Ba3GaO (Pnma), (010) surface, terminated by BaGa over Ba
functional: r²SCAN+rVV10
E_vac − E_F: 2.52 eV

Hf4AlP (I422), (332) surface
functional: DFT (r2SCAN)
E_vac − E_F: 4.09 eV

Heusler Rh2CuSn, (110) surface, terminated by Rh2CuSn over Rh2CuSn
functional: DFT (r2SCAN)
E_vac − E_F: 4.72 eV

Ti2WO6 (P-31m), (10-11) surface, terminated by O over O and Ti
functional: DFT (r2SCAN)
E_vac − E_F: 4.22 eV

half-Heusler MgCuBi (F-43m), (100) surface
functional: DFT (r2SCAN)
E_vac − E_F: 4.04 eV

B19 Mg0.5Cd0.5, (101) surface, terminated by Cd over Mg
functional: DFT (r2SCAN)
E_vac − E_F: 4.05 eV

Zr2TiPd4As4 (Pm), (001) surface, terminated by Zr over As and Pd
functional: DFT (r2SCAN)
E_vac − E_F: 3.65 eV

Ba3MgGe2 (Ibam), (010) surface, 7.7 Å thick
functional: DFT (PBEsol)
remark: doubtful
E_vac − E_F: 1.83 eV

RhPt2Ni2Al5, (110) film, thickness: approx. 8 Å, indexing: ordered cell, substitution: Ag for outermost Pt
functional: DFT (r2SCAN)
E_vac − E_F: 4.79 eV

ordered Mg1.5Zn0.5In (P4/mmm), (001) surface, terminated by In over Mg
functional: DFT (r2SCAN)
E_vac − E_F: 4.21 eV

PrFeCo4 (P-6m2), (11-21) surface
functional: DFT (r2SCAN)
E_vac − E_F: 3.66 eV

KCu4As2 (R-3m), (0001) surface, ending in half a plane of K over As
functional: DFT (r2SCAN)
E_vac − E_F: 1.32 eV

NiRuGa2 (P4/mmm), (101) surface, no spin
functional: DFT (r2SCAN)
E_vac − E_F: 4.69 eV

ZrRuIrGa (F-43m), (111) surface, terminated by Zr over Ir
functional: DFT (r2SCAN)
E_vac − E_F: 2.94 eV

MgB9N (R-3m), (01-12) surface, terminated by 4 B over 2 B
functional: DFT (r2SCAN)
E_vac − E_F: 5.65 eV

TiAu2Al (Fm-3m), (110) surface, 11.3 Å thick
functional: DFT (PBEsol)
E_vac − E_F: 4.64 eV

Mg2ZrIr3 (Cmmm), (110) surface
functional: DFT (r2SCAN)
E_vac − E_F: 4.00 eV

A15 Ta3Au (Pm-3n), (111) surface
functional: r²SCAN+rVV10
E_vac − E_F: 4.16 eV

Ti3TaSn2 (P-3m1), (10-10) surface, 12.1 Å thick
functional: DFT (r2SCAN)
E_vac − E_F: 4.23 eV

FeSbTe (P21/c), (001) surface, 5.9 Å thick
functional: DFT (r2SCAN)
remark: doubtful
E_vac − E_F: 4.36 eV

ZrCuSi2 (P4/nmm), (100) surface, terminated by ZrCuSi2 over ZrCuSi2
functional: DFT (r2SCAN)
E_vac − E_F: 4.41 eV

Zr5C4O (R-3m), (10-11) surface, ending in Zr over C
functional: DFT (r2SCAN)
E_vac − E_F: 3.91 eV

ZrCuGe2 (P4/nmm), (103) surface
functional: DFT (r2SCAN)
E_vac − E_F: 4.40 eV

h-TiAl2, (131) surface
functional: DFT (r2SCAN)
E_vac − E_F: 4.47 eV